Calculated properties

## Zr₂Cu₂Si₂AsP [P4mm]
PET-OMat-S (machine-learned potential) results
remark: without LO-TO splitting
highest-frequency Γ mode without LO–TO splitting: 306 cm-1